Task: estimate the DFT-r2SCAN result for F12 Ga3 K2 Li1 in R$\bar{3}$m.
Answer: minimum Ga–F interatomic distance 1.82 Å, minimum Li–F interatomic distance 2.02 Å and minimum K–F interatomic distance 2.82 Å

Task: estimate the DFT-r2SCAN result for Mo1 O8 W1 Zr1 in R3.
Answer: minimum Mo–O interatomic distance 1.74 Å, minimum W–O interatomic distance 1.75 Å and minimum Zr–O interatomic distance 2.07 Å

Q: What does DFT-r2SCAN give for La4RuIn12 in Im-3m?
A: The minimum Ru–In interatomic distance is 2.68 Å, the closest In–In contact distance is 3.19 Å and the minimum La–In interatomic distance is 3.39 Å.

Task: estimate the r²SCAN+rVV10 result for C$_{24}$H$_{18}$Cl$_{4}$Mn$_{2}$N$_{12}$ in P$\bar{1}$.
Answer: minimum C–H interatomic distance 1.08 Å, minimum C–N interatomic distance 1.32 Å, minimum Mn–N interatomic distance 2.23 Å and minimum Mn–Cl interatomic distance 2.39 Å